compound & space group & case & functional & result \\
\hline
Hf$_{2}$N & I4$_{1}$/amd & - & DFT-r2SCAN & cell volume per atom 16 Å^3/atom \\
PtGeSe4 & C2/m & - & r2SCAN+rVV10 shifted to the HSE06 gap & computed offset of the absorption onset above the band gap 0.43 eV; absorption threshold for vertical transitions at α = 10 μm⁻¹ 1.62 eV; coefficient of direct absorption for 589 nm light 33 per μm; η$_{max}$ of an ideal 0.5 μm thick solar cell (direct transitions only) 20.7 % \\
HfV$_{2}$O$_{6}$ & Cm & - & r2SCAN+U & Curie-Weiss temperature θ$_{CW}$ -5.6 K \\
MgScCrS$_{4}$ & Imma & - & DFT-r2SCAN & magnetic moment per atom 0.0 μB/atom \\
V$_{4}$CoGaC$_{2}$ & P$\bar{6}$m2 & - & DFT-r2SCAN & cobalt electric field gradient (V$_{zz}$) -4.37 ×10²¹ V/m²; EFG asymmetry parameter η at the Co site 0.62; Co quadrupolar coupling magnitude 44.4 MHz; highest Co NQR frequency 9.13 MHz; gallium electric field gradient (V$_{zz}$) -12.4 ×10²¹ V/m²; EFG asymmetry parameter η at the Ga site 0.01 \\
Mg$_{2}$TaN$_{3}$ & C2/m & oxygen substitutional on nitrogen, site 8j at 0.25 0.17 0.27 & DFT-HSE06 & charge-state transition level (+/0) referenced to the VBM 2.13 eV; charge-state transition level (+/0) under the CBM 0.00 eV \\
ZnSnP$_{2}$ & R$\bar{3}$m & - & r2SCAN+rVV10 & cell volume per atom 23 Å^3/atom \\
Gd$_{6}$Al$_{2}$SiS$_{14}$ & P3 & - & DFT-r2SCAN & E$_{hull}$ 0.0 meV per atom; cohesion energy 5.30 eV atom⁻¹; crystallographic density D$_{x}$ 4.98 g/cm3 \\